First-principles data

According to r2SCAN, CsNaMgO2 (C2/c) has an electron effective mass for density of states calculations of 0.35 mₑ, an effective density of states in the conduction band at 300 K of 5.3e+18 cm⁻³, a splitting between the lowest and second-lowest conduction bands of 1.15 eV, a hole effective mass m_p* of 4.6 mₑ, a density of states effective mass of holes of 9.3 mₑ and a hole effective density of states (Nv) at 300 K of 7.2e+20 cm⁻³.

At the optB88-vdW level, InGaAl4P2As4 (No. 12) shows a density of states within about 0.4 eV of the Fermi energy of 0.375 states/eV per atom.

At the r2SCAN level, Sr2IrO4 (No. 139) shows a crystallographic density D_x of 7.39 g/cm3, an E_compound − E_competing phases of 27 meV per atom, an E_coh of 5.31 eV/atom and a Fermi-level density of states of 0.29 per eV per atom.

At the vdW-DF-C09 level, LiLa2AuO2Se2 (P-4m2) shows a polycrystalline shear modulus in the Voigt-Reuss-Hill approximation of 29.54 GPa, an isotropic Young's modulus in the Voigt–Reuss–Hill (VRH) scheme of 78.35 GPa, a second-order elastic constant C11 of 147.3 GPa, a second-order elastic constant C12 of 56.92 GPa and a second-order elastic constant C13 of 53.09 GPa.

At the r2SCAN level, Ba2B5O9(OH) (No. 14) shows a computed direct gap E_g^dir of 5.45 eV.

According to r2SCAN, Rb2MgMnH6 (No. 164) has a n(Rb 4p) per atom summed over filled states of 6.0, a Rb 4p-band center vs. VBM (occupied states) of -12.44 eV, a n(Mn 3d) per atom summed over filled states of 6.1, a Mn 3d-band center vs. VBM (occupied states) of -1.53 eV, a n(H 1s) per atom summed over filled states of 1.4 and a H 1s-band center vs. VBM (occupied states) of -4.17 eV.

According to r2SCAN, Ti2CO (No. 141) has a free-carrier plasma frequency of 5.74 eV, a root mean square (RMS) electron velocity on the Fermi surface of 5.80 ×10⁵ m/s, a product of resistivity and mean free path of 8.90 ×10⁻¹⁶ Ω m², an ω_p,min of 2.68 eV, a largest principal plasma frequency of 6.77 eV and a ρ × λ (best axis) of 6.44 ×10⁻¹⁶ Ω m².

According to r2SCAN, La8Zn2Sn (No. 12) has an electronic DOS at the Fermi energy of 0.94 per eV per atom.

At the optB88-vdW level, K2SrSb2O7 (No. 139) shows a lowest zone-center optical phonon frequency (negative if imaginary) of 92.33 cm-1.

At the HSE06 + spin-orbit coupling level, electrons in In4Te3 (Pnnm) shows a max. power factor/τ (T = 300 K) of 10 ×10¹⁰ W/(m K² s), a max. power factor/τ (T = 600 K) of 31 ×10¹⁰ W/(m K² s) and a max. power factor/τ (T = 900 K) of 50 ×10¹⁰ W/(m K² s).

According to r²SCAN+DMFT at 600 K with U = 4.5 eV and a fixed double counting, paramagnetic, Pd9Pb (No. 65) (u: 4.5, double counting: fixed, bands: r2scan, kelvin: 600) has an E_g (DMFT, paramagnetic) of 0.0 eV, a ratio of the DMFT effective mass to the band mass of 1.20, a largest dynamically screened local magnetic moment along a single axis in the paramagnetic phase (DMFT) of 0.10 Bohr magnetons and a maximum instantaneous local moment along a single axis (DMFT) of 0.68 Bohr magnetons.

According to r2SCAN, Ca4Mg3Ga (No. 123) has a real part ε_1 of the complex permittivity for 633 nm light of -8.0 and an ε_2 at 633 nm of 9.9.

At the r2SCAN level, the (10-10) surface of Y3Mg3IrPd2 (P-62m) (ending in Y over Pd) shows a surface energy γ of 1.17 J m⁻².

According to r²SCAN+rVV10, PbFCl-type CeOBr has a total magnetic moment per atom of 0.33 μB per atom.

At the r2SCAN level, NaLaS2 (No. 166) shows an E_form of -2.15 eV/atom.

According to r2SCAN, Cs4OI2 (No. 139) has a lowest zone-center optical phonon frequency (negative if imaginary) of 29.83 cm-1.

At the r²SCAN+SOC level, AgCu5 (No. 123) ([110] axis strained by +1.5%, remaining dimensions unchanged) shows a density of states within about 0.2 eV of the Fermi energy of 0.292 states/eV per atom, an energy relative to the unstrained structure of 1.841 meV per atom and a uniaxial stress (+ tensile, − compressive) of 2.900 GPa.

According to r2SCAN, Nb2SnC MAX phase has a n(C 2p) per atom summed over filled states of 3.2 and a mean energy of the filled carbon 2p states measured from the Fermi level of -4.73 eV.

According to r2SCAN, Sc5ZrAu4 (No. 123) has an elastic stiffness C11 of 146 GPa, an elastic stiffness C12 of 79.2 GPa, an elastic stiffness C13 of 80.0 GPa, an elastic stiffness C33 of 130 GPa, an elastic stiffness C44 of 53.0 GPa and an elastic stiffness C66 of 46.6 GPa.

According to r²SCAN+rVV10, PbCe2Br8 (No. 12) has a main component V_zz of the EFG tensor at Pb of 17.0 ×10²¹ V/m² and an asymmetry parameter η of the Pb EFG tensor of 0.01.

According to optB88-vdW, RhCuAl3 (No. 107) (fixed AgCuAl3 cell) has a computed bandgap energy of 0.00 eV.

At the r²SCAN+rVV10 level, Ba3Au3As2 (Cmcm) shows an E_form of -0.95 eV/atom.

According to the study of a defect (r²SCAN, along one configuration coordinate), substitutional platinum on the silver site (PtAg) in Ag3PS4 (No. 31) has a full width at half height of the defect luminescence band at 300 K of 0.34 eV and a Huang–Rhys parameter S of the defect center of 21.6.

According to r²SCAN+rVV10, C10H13Cl3CoN4 (No. 9) has a mean atoms-in-molecules (AIM) basin volume for Co of 12.2 Å³, a mean atoms-in-molecules (AIM) basin volume for C of 10.0 Å³, a mean atoms-in-molecules (AIM) basin volume for N of 14.6 Å³, a mean atoms-in-molecules (AIM) basin volume for H of 5.1 Å³ and a mean atoms-in-molecules (AIM) basin volume for Cl of 32.9 Å³.